Calculated properties

1. 3R-YCuO2: MACE-MPA-0 (machine-learned potential) volume of the unit cell (hexagonal axes) 191.0 Å³, number of formula units Z 3, volume per atom 15.91 Å³
2. cubic Laves phase LaAl2 in Fd-3m: LAK volume of the unit cell 549.8 Å³, number of atoms in the cell 24
3. Ba16Zr12Ti3GeO48 in Fm-3m: r2SCANh volume of the unit cell (320 atoms) 4534 Å³
4. Li10Hg2S7 in Fmm2: HSEsol volume of the unit cell 1335 Å³, number of formula units Z 4
5. TiAuAl in Cmcm: PBEsol volume of the unit cell (12 atoms) 191.3 Å³
6. Li3CrH6 in C2/m: HSEsol volume of the unit cell (Z = 2) 161.5 Å³
7. BiTiO3 in Pm-3m: SCAN volume of the unit cell (5 atoms) 60.89 Å³, volume per atom 12.18 Å³
8. W2PdNi in Pmmm: PBEsol volume of the unit cell 55.96 Å³, number of formula units Z 1
9. Al5Ga3As6Sb2 in Cm: MACE-MPA-0 (machine-learned potential) volume of the unit cell 799.8 Å³, number of formula units Z 2
10. SrCaCd in P4/nmm: HSEsol volume of the unit cell (Z = 2) 223.5 Å³
11. Zr2NiGeSi in C2/m: PET-OMat-S (machine-learned potential) volume of the unit cell 330.5 Å³, number of atoms in the cell 20
12. TaRhFe in P63/mmc: PET-OMat-S (machine-learned potential) volume of the unit cell (6 atoms) 84.16 Å³
13. NbV2Ir in P42/mmc: r²SCAN volume of the unit cell (8 atoms) 118.1 Å³
14. Pd2Co3NiSn8 in P1: r²SCAN volume of the unit cell 259.9 Å³, number of atoms in the cell 14
15. TiZrSnS6 in Cm: rVV10 volume of the unit cell 404.3 Å³, number of atoms in the cell 18
16. Sr2PdLiAs2 in Amm2: PET-OMat-S (machine-learned potential) volume of the unit cell 288.7 Å³, number of atoms in the cell 12, volume per atom 24.06 Å³
17. Cd3SeTe2 in Imm2: PBEsol volume of the unit cell 381.6 Å³, number of formula units Z 2
18. Cs2Ba2STe2 in C2/m: MACE-MPA-0+D3(BJ) (machine-learned potential) volume of the unit cell 635.0 Å³, number of atoms in the cell 14
19. InAgO in Cmme: PBE (remark: doubtful: it relaxed to a cell whose proportions differ from the given one's by over 8%) volume of the unit cell 238.2 Å³, number of atoms in the cell 12
20. BaCaCu8As4 in C2/m: MACE-MPA-0 (machine-learned potential) volume of the unit cell (28 atoms) 507.3 Å³
21. RaRhGe in Pnma: r²SCAN volume of the unit cell 349.2 Å³, number of formula units Z 4, volume per atom 29.10 Å³
22. TlBa2TeO6 in R-3: r²SCAN volume of the unit cell (hexagonal axes, 60 atoms) 948.6 Å³
23. InTe2 in Cmcm: r2SCAN+rVV10 volume of the unit cell 369.5 Å³, number of formula units Z 4
24. Li2HgSnS3Te in Cm: PET-OMAD-S+D3(BJ) (machine-learned potential) volume of the unit cell 370.5 Å³, number of atoms in the cell 16
25. Mn2CO in R-3m: PET-OMat-S (machine-learned potential) volume of the unit cell (hexagonal axes) 124.6 Å³, number of atoms in the cell 12, volume per atom 10.38 Å³
26. Ni3In in P63/mmc: PBEsol volume of the unit cell 100.0 Å³, number of formula units Z 2, volume per atom 12.50 Å³
27. Sr2HfZrO6 in P4/mmm: PET-MAD-S 1.6 (machine-learned potential) volume of the unit cell 140.9 Å³, number of formula units Z 1
28. BaSi in Cmcm: r²SCAN volume of the unit cell 252.9 Å³, number of formula units Z 4, volume per atom 31.61 Å³
29. InGaAlSb3 in P3m1: r²SCAN volume of the unit cell (Z = 1) 186.7 Å³, volume per atom 31.11 Å³
30. LiYH2O in P4/mbm: r²SCAN volume of the unit cell (Z = 2) 91.00 Å³
31. wurtzite GaN in P63mc: revPBE volume of the unit cell (4 atoms) 47.84 Å³, volume per atom 11.96 Å³
32. L12 MgAg3 in Pm-3m: WC volume of the unit cell (Z = 1) 69.02 Å³